## Co2PtPd8 intermetallic (C2/m)
MACE-MPA-0 (machine-learned potential) results
unit cell volume: 324.1 Å³
number of atoms in the cell: 22

## Ga2 N1 P1 (P-4m2)
PET-OMAD-S (machine-learned potential) results
volume of the conventional unit cell (4 atoms): 61.41 Å³

## rubidium tin oxide (Rb2Sn2O3) (R-3m)
DFT-PBE results
unit cell volume (hexagonal axes): 517.2 Å³
number of formula units Z: 3

## Al4 Ge1 Hf1 O14 Si2 (Cm)
MACE-MPA-0 (machine-learned potential) results
volume of the conventional unit cell: 490.3 Å³
number of formula units Z: 2
volume per atom: 11.14 Å³

## yttrium aluminum nitride (YAl3N4) (P-43m)
DFT-r2SCAN results
conventional cell volume: 97.32 Å³
number of atoms in the cell: 8
volume per atom: 12.16 Å³

## scandium lutetium oxide (ScLuO3) (R-3c)
DFT-PBE results
unit cell volume (hexagonal axes): 402.8 Å³
number of formula units Z: 6

## RaRh2Si2 (I4/mmm)
DFT-PBE results
unit cell volume (10 atoms): 217.8 Å³
volume per atom: 21.78 Å³

## Tl8Al intermetallic (C2/m)
PET-MAD-S 1.6 (machine-learned potential) results
remark: doubtful: it relaxed to a cell whose proportions differ from the given one's by over 8%
unit cell volume: 528.5 Å³
number of formula units Z: 2
volume per atom: 29.36 Å³